DFT results

We ran r²SCAN on CdTe (space group P6422) and found that its band gap's slope at 300 K is -0.21 meV/K, its band gap's zero point shift is -41 meV, its band gap's shift at 300 K is -83 meV, its band gap's change from 0 to 300 K is -42 meV and its mean electronic permittivity is 9.90. Experiment gives CdTe (cubic, F-43m) an electronic permittivity of 7.2.

When double perovskite La2ZnPtO6 is calculated with r²SCAN, the band gap's slope at 300 K (by thermal expansion) is -0.05 meV/K, the band gap's zero point shift (by thermal expansion) is -19 meV and the band gap's shift at 300 K (by thermal expansion) is -27 meV.

We ran r²SCAN on Tm2MgSe4 (space group Fd-3m) (remark: 4f levels left out) and found that its band gap's slope at 300 K (by thermal expansion) is 0.04 meV/K, its band gap's zero point shift (by thermal expansion) is 6 meV and its band gap's shift at 300 K (by thermal expansion) is 13 meV.

We ran r²SCAN on rhombohedral silver indium sulfide (space group R-3m) and found that its band gap's slope at 300 K (by vibrations at a fixed lattice) is -0.05 meV/K, its band gap's zero point shift (by vibrations at a fixed lattice) is -52 meV and its band gap's shift at 300 K (by vibrations at a fixed lattice) is -57 meV.